compound & symmetry & theory & remark & calculated blueshift of the absorption onset from the bandgap [eV] & energy at which direct absorption first reaches 10 per micrometre [eV] & α at 589 nm (direct transitions only) [per μm] & ideal solar cell efficiency for a 0.5 μm thick absorber with direct absorption only [%] \\
\hline
C₁₇H₁₉ClN₂O & P1̄, triclinic & r2SCAN+rVV10 shifted to the HSE06 gap & - & 0.02 & 2.64 & 0.00 & 10.9 \\
NaTlFeBr5 & C2/c & r2SCAN+U+rVV10 shifted to the HSE06 gap & - & 0.04 & 2.61 & 0.00 & 12.1 \\
PaPuVO6 & P-31c & r2SCAN shifted to the HSE06 gap & - & 0.03 & 1.61 & 57 & 32.1 \\
Li2MnNpS4 & P2/m & r2SCAN shifted to the HSE06 gap & - & 0.25 & 2.32 & 6.2 & 19.9 \\
SmTbBr₃ & C2/m, monoclinic & r2SCAN+rVV10 shifted to the HSE06 gap & 4f levels left out & 0.13 & 1.41 & 21 & 28.7 \\
LiSrYSe₃ & C2/m, monoclinic & r2SCAN+rVV10 shifted to the HSE06 gap & - & 0.65 & 3.42 & 0.00 & 6.3 \\
PaI4Cl & I4/m & r2SCAN+rVV10 shifted to the HSE06 gap & - & 0.28 & 2.72 & 0.00 & 11.0 \\
CuMn₂(PO₄)₃ & P1̄, triclinic & r2SCAN+U shifted to the HSE06 gap & - & 0.09 & 3.31 & 0.00 & 10.8 \\
RaMg₂Bi₂ & P3̄m1, trigonal & r2SCAN shifted to the HSE06 gap with spin–orbit coupling & - & 0.27 & 1.53 & 22 & 3.8 \\
HfV₃O₉ & Cc, monoclinic & r2SCAN+U shifted to the HSE06 gap & - & 0.26 & 2.35 & 1.0 & 18.0 \\
Rb₃TaPoSe₃ & R3m, rhombohedral & r2SCAN shifted to the HSE06 gap with spin–orbit coupling & - & 0.02 & 2.79 & 0.00 & 15.0 \\
YbBr₃ (ytterbium(III) bromide) & C2/m, monoclinic & r2SCAN+rVV10 shifted to the HSE06 gap & - & 0.04 & 2.58 & 0.00 & 11.9 \\
Li₂TlCrBr₆ & R3, rhombohedral & r2SCAN+U+rVV10 shifted to the HSE06 gap & - & 0.15 & 2.45 & 0.00 & 11.1 \\
NbICl₃ & Immm, orthorhombic & r2SCAN+rVV10 shifted to the HSE06 gap & - & 0.36 & 3.16 & 0.30 & 15.1 \\